With r²SCAN with HSE06 band edges, we obtain for a lithium interstitial in alpha-PbO2-type SnO2 (Pbcn, #60) (at the allowed chemical potentials that minimize its formation energy) an energy of defect formation with the Fermi level at the gap centre of -1.27 eV.
Calculations on MgSeO4 (Cmcm) (at 300 K) with DFT (r2SCAN) yield an a-axis lattice thermal conductivity of 11 W m-1 K-1, a lattice contribution to the b-axis thermal conductivity of 7.7 W m-1 K-1 and a κL along c of 7.3 W m-1 K-1.
Calculations on BaAuScTe2Se (Cmcm, #63) with hybrid DFT (HSE06) yield a calculated minimum direct band gap of 1.30 eV, a calculated Eg (with SOC) of 0.90 eV and a calculated minimum direct band gap with spin-orbit coupling of 1.16 eV.
With r²SCAN+rVV10, we obtain for amorphous Zn66In29Si5 oxide (remark: a learned potential made the glass) a cv (harmonic, 100 K) of 0.212 J g⁻¹ K⁻¹, a cv (harmonic, 150 K) of 0.300 J g⁻¹ K⁻¹, a cv (harmonic, 200 K) of 0.366 J g⁻¹ K⁻¹, a cv (harmonic, 250 K) of 0.414 J g⁻¹ K⁻¹, a cv (harmonic, 300 K) of 0.448 J g⁻¹ K⁻¹ and a cv (harmonic, 400 K) of 0.490 J g⁻¹ K⁻¹.
Calculations on Na2CeTiS4 (P2/m, #10) with hybrid DFT (HSE06) yield a calculated minimum direct band gap of 2.01 eV.
Calculations on Nb2WCo4Pt (Pmmm) with PET-OMat-S (machine-learned potential) yield a V/N of 13.6 Å³ per atom.
Calculations on Mg2SeBr2 (P-3m1, #164) with r²SCAN+D3(BJ) yield a lattice constant a of 3.828 Å, a length of lattice vector c of 9.390 Å, a mass density of 4.005 g/cm³ and a mean nearest-neighbour (NN) spacing of 2.674 Å.
Calculations on MgZnY4Sc2N2 (I4/mmm) with HSE12s yield a bulk modulus K of 88 GPa.
Calculations on lithium on the cadmium site in CdZnSi2P4 (I-4, #82) (at the allowed chemical potentials that minimize its formation energy) with r²SCAN with HSE06 band edges yield an E_f(q = 0, EF = E_VBM) of 1.35 eV and an E_f(q = -1, EF = E_VBM) of 1.39 eV.
Calculations on Y2Pd3PtGe4 (P-4m2, #115) with DFT (r2SCAN) yield a 4d-projected local density of states at the Fermi level per eV per yttrium atom of 0.72, a 4d-projected local density of states at the Fermi level per eV per palladium atom of 0.28, a 5d-projected local density of states at the Fermi level per eV per platinum atom of 0.55, a 4s-projected local density of states at the Fermi level per eV per germanium atom of 0.059 and a 4p-projected local density of states at the Fermi level per eV per germanium atom of 0.40.
With r²SCAN+U, we obtain for Ti5TaO12 (C2/m, #12) a ∂Eg/∂p of -9.6 meV/GPa, a calculated V(dE_g/dV) of 2.20 eV, a logarithmic volume derivative of the magnetic moment of 0.39 and a bulk modulus −V(∂P/∂V) of 230 GPa.
With DFT (r2SCAN), we obtain for the (210) surface of K2TiTeO6 (Fm-3m) a surface formation energy of 0.99 J/m2.